Simulation summary

DFT-HSE06 gives AlNaO₂ (P6₃/mmc) a mean electron effective mass of 0.43 m_e.
r2SCAN+rVV10 predicts that Ce₃LaO₄Br₄ (Amm2) has a mean electron effective mass of 2.20 m_e.